Computed values

Formula	Symmetry	Case	Functional	Remark	Result
silicon ditelluride	P2₁/c	calculated at 300 K	r²SCAN+rVV10	-	single-grain lattice thermal conductivity κl (a axis, 100 nm grain) 0.49 W/mK; lattice thermal conductivity κL of an individual 100 nm crystallite along the b axis 1.3 W/mK; κL along c in a single 100 nm grain 1.5 W/mK
gallium aluminum phosphide (GaAlP₂)	P2₁/m	neutral P vacancy (next to 1 Al, 2 Ga and 1 P), 32-atom supercell, elemental reference states	r2SCAN	-	ΔEf 2.9 eV
magnesium copper chloride (MgCu₂Cl₆)	C2/m	-	LDA	doubtful: the run may have ended in a false, metastable or unconverged electronic or spin state	calculated electronic band gap 0.0 eV
Ti3Ni2Rh2	C2/m	-	r2SCAN	-	C44 93.3 GPa; C55 68.6 GPa; C66 80.5 GPa; C15 -13.5 GPa; C25 14.8 GPa; C35 18.2 GPa
1T-zirconium disulphide	-	-	r²SCAN+rVV10	-	Zr c-axis RMS displacement at 298 K 0.141 Å; Zr RMS displacement ⊥ c at 298 K 0.080 Å; S c-axis RMS displacement at 298 K 0.111 Å; S RMS displacement ⊥ c at 298 K 0.091 Å
ZrS₂Br₂	C2/m	2D form, 2-layer stack	rVV10	-	calculated Eg (direct) 1.508 eV
Au2AgInSb	P3m1	-	PBEsol	-	volume 22 Å³ per atom
In3AsSe6	P-1	-	r²SCAN+rVV10	without LO-TO splitting	highest-frequency Γ mode without LO–TO splitting 256 cm⁻¹
cesium potassium selenide (Cs₃KSe₂)	P4̄m2	-	r²SCAN-L	-	volume 47 Å³ per atom
intermetallic Sc₂WRh₉	P4/mmm	Mo on the W site, 1 out of 4	r²SCAN+SOC	-	N(E) within ~0.4 eV of EF 0.824 states/eV per atom
intermetallic ScPdAl₄	Cmcm	-	r2SCAN	-	PDOS(EF) of scandium 3d orbitals per eV per atom of Sc 0.64; PDOS(EF) of palladium 4d orbitals per eV per atom of Pd 0.094; PDOS(EF) of aluminum 3p orbitals per eV per atom of Al 0.18
intermetallic MgHfRh₂	Fm3̄m	-	r2SCAN	-	compression modulus 172 GPa